First-principles data

[DFT-r2SCAN] Ba3Ag11 in Immm: E above hull = 21 meV/atom, atomization energy per atom = 2.87 eV/atom, DOS(EF) = 0.31 per eV per atom, bare Sommerfeld coefficient = 10.4 mJ/(mol K²), density = 7.80 g/cm^3